Computed values

r2SCAN+U predicts that Y3FeO6 in Cmc2_1 has a highest phonon frequency of 680 cm-1, a highest longitudinal phonon frequency at gamma of 673 cm-1, a mean phonon frequency of 333 cm-1, a Debye temperature of the mean phonon frequency of 640 K, a widest phonon gap of 17 cm-1 and a zero point energy of 62.0 meV/atom. r2SCAN+rVV10 gives dibarium nitride in R-3m a highest phonon frequency of 349 cm-1, a mean phonon frequency of 133 cm-1, a Debye temperature of the mean phonon frequency of 255 K, a widest phonon gap of 25 cm-1, a zero point energy of 24.7 meV/atom and an isochoric specific heat at 298 K of 0.247 J/(g K). r²SCAN gives niobium(IV) oxide in P2_1/c (remark: may be too low, without LO-TO splitting) a highest phonon frequency of 667 cm-1. r2SCAN+U predicts that MnV3O9 in C2/c has a highest phonon frequency of 1030 cm-1 and a highest longitudinal phonon frequency at gamma of 1029 cm-1. r²SCAN gives lithium orthothiogermanate in Pnma a highest phonon frequency of 487 cm-1, a highest longitudinal phonon frequency at gamma of 487 cm-1, a mean phonon frequency of 256 cm-1, a Debye temperature of the mean phonon frequency of 491 K, a widest phonon gap of 6 cm-1 and a zero point energy of 47.6 meV/atom. Experimentally, Ti2AlN (211 MAX phase, P63/mmc) has a Debye temperature of 740 K (from elastic constants). r²SCAN gives Ti2AlN in R3m a highest phonon frequency of 623 cm-1, a mean phonon frequency of 344 cm-1, a Debye temperature of the mean phonon frequency of 660 K, a widest phonon gap of 136 cm-1, a zero point energy of 63.9 meV/atom and an isochoric specific heat at 298 K of 0.574 J/(g K). r2SCAN+rVV10 predicts that Zn(N3)2 in P21/c has a highest phonon frequency of 2278 cm-1, a mean phonon frequency of 583 cm-1, a Debye temperature of the mean phonon frequency of 1119 K, a widest phonon gap of 797 cm-1, a zero point energy of 108.5 meV/atom and an isochoric specific heat at 298 K of 0.771 J/(g K). r²SCAN gives mercury thioindate in Fd-3m a highest phonon frequency of 351 cm-1, a mean phonon frequency of 179 cm-1, a Debye temperature of the mean phonon frequency of 343 K, a widest phonon gap of 19 cm-1, a zero point energy of 33.2 meV/atom and an isochoric specific heat at 298 K of 0.290 J/(g K). r2SCAN+rVV10 predicts that BaSnOTe in Pnma has a highest phonon frequency of 578 cm-1, a mean phonon frequency of 157 cm-1, a Debye temperature of the mean phonon frequency of 300 K, a widest phonon gap of 212 cm-1, a zero point energy of 29.1 meV/atom and an isochoric specific heat at 298 K of 0.232 J/(g K). r²SCAN predicts that ZrSnO4 in Cmmm has a highest phonon frequency of 770 cm-1, a mean phonon frequency of 367 cm-1, a Debye temperature of the mean phonon frequency of 704 K, a widest phonon gap of 0 cm-1, a zero point energy of 68.2 meV/atom and an isochoric specific heat at 298 K of 0.414 J/(g K). r²SCAN predicts that Na2BaCuV2O8 in C2/c has a highest phonon frequency of 938 cm-1, a mean phonon frequency of 345 cm-1, a Debye temperature of the mean phonon frequency of 663 K, a widest phonon gap of 289 cm-1, a zero point energy of 64.2 meV/atom and an isochoric specific heat at 298 K of 0.568 J/(g K). r²SCAN predicts that Na2ZrSe3 in C2/m has a highest phonon frequency of 260 cm-1, a highest longitudinal phonon frequency at gamma of 260 cm-1, a mean phonon frequency of 140 cm-1, a Debye temperature of the mean phonon frequency of 269 K, a widest phonon gap of 0 cm-1 and a zero point energy of 26.1 meV/atom. Measurements on TlBr (Pm-3m) find a zone-centre LO phonon of 101 cm⁻¹ (infrared reflectivity oscillator fit). Measurements on TlBr (cubic, Pm-3m) find a Debye temperature of 116 K (single crystal). r2SCAN+rVV10 gives TlI-type thallous bromide a highest phonon frequency of 121 cm-1, a highest longitudinal phonon frequency at gamma of 121 cm-1, a mean phonon frequency of 59 cm-1, a Debye temperature of the mean phonon frequency of 114 K, a widest phonon gap of 0 cm-1 and a zero point energy of 11.0 meV/atom. r²SCAN predicts that molybdenum triboride in R-3m has a highest phonon frequency of 972 cm-1, a mean phonon frequency of 553 cm-1, a Debye temperature of the mean phonon frequency of 1062 K, a widest phonon gap of 87 cm-1, a zero point energy of 102.9 meV/atom and an isochoric specific heat at 298 K of 0.451 J/(g K). r²SCAN gives SmCdGa in P-62m a highest phonon frequency of 181 cm-1, a mean phonon frequency of 114 cm-1, a Debye temperature of the mean phonon frequency of 218 K, a widest phonon gap of 0 cm-1, a zero point energy of 21.2 meV/atom and an isochoric specific heat at 298 K of 0.219 J/(g K). r²SCAN gives DyPt3B in P4mm a highest phonon frequency of 635 cm-1, a mean phonon frequency of 185 cm-1, a Debye temperature of the mean phonon frequency of 354 K, a widest phonon gap of 182 cm-1, a zero point energy of 34.3 meV/atom and an isochoric specific heat at 298 K of 0.149 J/(g K).